formula  symmetry  system  method  result
AgNaGeBr4  Imma  -  r²SCAN+rVV10 shifted to the HSE06 gap  direct absorption onset at α = 1 μm⁻¹ 3.36 eV; computed onset energy in excess of the band gap Eg 0.20 eV; direct absorption onset at α = 10 μm⁻¹ 3.80 eV; α at 589 nm (direct transitions only) 0.00 per μm; ideal solar conversion efficiency of a 0.5 micron thick PV cell without phonon-assisted absorption 1.8 %
Rb4NpPu3O12  Immm  -  DFT (r2SCAN)  size of the spin moment per neptunium atom with spin-orbit interaction included 0.94 μ_B
K2Pd3Te4  Fddd  temperature: 300  DFT (r2SCAN)  κph ∥ c (300 K, BTE, r2SCAN) 0.22 W/m·K
Sc3Ni2Cu  P4/mmm  -  DFT (r2SCAN)  EFG tensor eigenvalue Vzz for Cu -0.10 ×10²¹ V/m²; EFG asymmetry parameter η at the Cu site 0.00; Cu NQCC (absolute value) 0.553 MHz; highest Cu NQR frequency 0.277 MHz